First-principles data

Within DFT-r2SCAN, ordered Sr0.5Ca0.5AgP (P-3m1, #164) is found to have a square root of the per-axis mean-square displacement (MSD) of Sr at 0 K of 0.044 Å, a square root of the per-axis mean-square displacement (MSD) of Ca at 0 K of 0.054 Å, a square root of the per-axis mean-square displacement (MSD) of Ag at 0 K of 0.044 Å and a square root of the per-axis mean-square displacement (MSD) of P at 0 K of 0.055 Å.
F7KPdZr (Pnna, #52) was studied in DFT-r2SCAN, where its square root of the per-axis mean-square displacement (MSD) of K at 0 K equals 0.067 Å, its square root of the per-axis mean-square displacement (MSD) of Pd at 0 K equals 0.038 Å, its square root of the per-axis mean-square displacement (MSD) of Zr at 0 K equals 0.037 Å and its square root of the per-axis mean-square displacement (MSD) of F at 0 K equals 0.069 Å.
FeO8W2Y (P-1, #2) was studied in r2SCAN+U, where its square root of the per-axis mean-square displacement (MSD) of Y at 0 K equals 0.036 Å, its square root of the per-axis mean-square displacement (MSD) of Fe at 0 K equals 0.048 Å, its square root of the per-axis mean-square displacement (MSD) of W at 0 K equals 0.028 Å and its square root of the per-axis mean-square displacement (MSD) of O at 0 K equals 0.056 Å.
inverse weberite MnVF5·2H2O was studied in r2SCAN+U, where its square root of the per-axis mean-square displacement (MSD) of Mn at 0 K equals 0.048 Å, its square root of the per-axis mean-square displacement (MSD) of V at 0 K equals 0.041 Å, its square root of the per-axis mean-square displacement (MSD) of O at 0 K equals 0.082 Å, its square root of the per-axis mean-square displacement (MSD) of H at 0 K equals 0.152 Å and its square root of the per-axis mean-square displacement (MSD) of F at 0 K equals 0.068 Å.
ordered Mg0.5Cd0.5Se (R3m, #160) was studied in r2SCAN+rVV10, where its square root of the per-axis mean-square displacement (MSD) of Mg at 0 K equals 0.061 Å, its square root of the per-axis mean-square displacement (MSD) of Cd at 0 K equals 0.048 Å and its square root of the per-axis mean-square displacement (MSD) of Se at 0 K equals 0.046 Å.
Al2SrTe4 (P4/nbm, #125) was studied in r2SCAN+rVV10, where its square root of the per-axis mean-square displacement (MSD) of Sr at 0 K equals 0.050 Å, its square root of the per-axis mean-square displacement (MSD) of Al at 0 K equals 0.054 Å and its square root of the per-axis mean-square displacement (MSD) of Te at 0 K equals 0.042 Å.
ZnC6H2O4N2·2H2O (P-1) was studied in r2SCAN+rVV10, where its square root of the per-axis mean-square displacement (MSD) of Zn at 0 K equals 0.048 Å, its square root of the per-axis mean-square displacement (MSD) of C at 0 K equals 0.058 Å, its square root of the per-axis mean-square displacement (MSD) of O at 0 K equals 0.070 Å, its square root of the per-axis mean-square displacement (MSD) of N at 0 K equals 0.058 Å and its square root of the per-axis mean-square displacement (MSD) of H at 0 K equals 0.133 Å.